{"compound": "PtPdW", "space_group": "Cmcm, #63", "method": "hybrid DFT (HSE06)", "calculated bandgap [eV]": 0.00}
{"compound": "V₂Ba₂Se₂OF₂", "space_group": "I4/mmm, #139", "system": "-1.5% uniaxial strain along [100]", "method": "PBEsol+SOC", "remark": "not the ground state", "calculated bandgap [eV]": 0.00}
{"compound": "KCl₅", "space_group": "Cm, #8", "method": "r2SCAN+rVV10", "calculated bandgap [eV]": 2.53}
{"compound": "Pu₃CuK₄O₁₂", "space_group": "Im-3m, #229", "method": "hybrid DFT (HSE06)", "calculated bandgap [eV]": 0.86}
{"compound": "ZnMg₂Tl₃F₉", "space_group": "P-3m1, #164", "method": "hybrid DFT (HSE06)", "calculated bandgap [eV]": 5.14}
{"compound": "MnP-type PdSi", "system": "-2% biaxial strain in the (001) plane", "measured": "unstrained PdSi (B31, Pnma): band gap = 0 eV (a metal, no gap)", "method": "DFT (r2SCAN)", "calculated bandgap [eV]": 0.00}
{"compound": "CuAs₂O₄", "space_group": "P4₂/mbc, #135", "system": "+1.5% biaxial strain in the (110) plane", "method": "DFT (r2SCAN)", "calculated bandgap [eV]": 1.57}
{"compound": "Y₁₃Gd₃O₂₄", "space_group": "P1, #1", "method": "hybrid DFT (HSE06)", "calculated bandgap [eV]": 5.52}
{"compound": "(010) AlZnZr₂ surface", "space_group": "Amm2, #38", "system": "8.4 Å film", "method": "DFT (PBEsol)", "calculated bandgap [eV]": 0.00}
{"compound": "CaKBr₂Cl", "space_group": "Cmcm, #63", "method": "hybrid DFT (HSE06)", "calculated bandgap [eV]": 5.96}
{"compound": "L12 TaCo3", "space_group": "Pm-3m", "method": "rSCAN", "calculated bandgap [eV]": 0.00}
{"compound": "YSc2Ga2", "space_group": "P4/mbm", "method": "DFT (r2SCAN)", "calculated bandgap [eV]": 0.00}
{"compound": "AuCs₂F₆", "space_group": "C2/m, #12", "method": "DFT (r2SCAN)", "calculated bandgap [eV]": 1.25}
{"compound": "Sb₄Se₄TeS", "space_group": "P2/m, #10", "method": "HISS", "calculated bandgap [eV]": 0.56}
{"compound": "Mo₂O₁₁P₂", "space_group": "P2₁/m, #11", "method": "hybrid DFT (HSE06)", "calculated bandgap [eV]": 3.14}
{"compound": "AlGa₅In₂As₈", "space_group": "P3m1, #156", "system": "on the lattice of In2Ga5AlP8", "method": "DFT (r2SCAN)", "calculated bandgap [eV]": 0.66}
{"compound": "MgNiPtO4", "space_group": "Imma", "method": "r2SCAN+U", "calculated bandgap [eV]": 1.21}
{"compound": "ordered Hg₀.₅Zn₀.₅Te", "space_group": "P-4m2, #115", "system": "+3% biaxial strain in the (001) plane, other dimensions held", "method": "DFT (PBEsol)", "calculated bandgap [eV]": 0.00}
{"compound": "TlNiTe", "space_group": "C2/m, #12", "method": "OFR2", "calculated bandgap [eV]": 0.00}
{"compound": "TiWTa₂", "space_group": "Fm-3m, #225", "system": "on the lattice of Ta2WRu", "method": "DFT (r2SCAN)", "calculated bandgap [eV]": 0.00}
{"compound": "HfAgBa₂Se₅", "space_group": "Cmc2₁, #36", "method": "hybrid DFT (HSE06)", "calculated bandgap [eV]": 0.00}
{"compound": "Cd6SeTe5", "space_group": "R3", "method": "hybrid DFT (HSE06)", "calculated bandgap [eV]": 1.45}
{"compound": "MoB₂O₆", "space_group": "Pmn2₁, #31", "method": "hybrid DFT (HSE06)", "calculated bandgap [eV]": 4.11}
{"compound": "Sc₃S₄", "space_group": "I4/mmm, #139", "system": "+1.6% biaxial strain in the (100) plane", "method": "hybrid DFT (HSE06)", "calculated bandgap [eV]": 0.00}
{"compound": "TaCs₃Te₂S₂", "space_group": "Fmm2, #42", "method": "hybrid DFT (HSE06)", "calculated bandgap [eV]": 2.72}
{"compound": "Mg4Zn4S7Se", "space_group": "P3m1", "system": "+1.5% biaxial strain in the (10-10) plane", "method": "hybrid DFT (HSE06)", "calculated bandgap [eV]": 2.93}
{"compound": "Cu₃Ti", "space_group": "Fm-3m, #225", "system": "no spin", "method": "DFT (r2SCAN)", "calculated bandgap [eV]": 0.00}
{"compound": "Pt2NiGa", "space_group": "I4/mmm", "method": "DFT (r2SCAN)", "calculated bandgap [eV]": 0.00}
{"compound": "GaIn₄AsSb₄", "space_group": "Imm2, #44", "system": "at 6 GPa", "method": "r2SCAN+SOC", "calculated bandgap [eV]": 0.16}
{"compound": "BNH₅Cl", "space_group": "Cmc2₁, #36", "method": "r2SCAN+D3(BJ)", "calculated bandgap [eV]": 6.35}
{"compound": "CaSn₂GeS₆O₂₄", "space_group": "R3, #146", "method": "r2SCANh", "calculated bandgap [eV]": 4.20}
{"compound": "Zr2ON2", "space_group": "P1", "method": "hybrid DFT (HSE06)", "calculated bandgap [eV]": 2.91}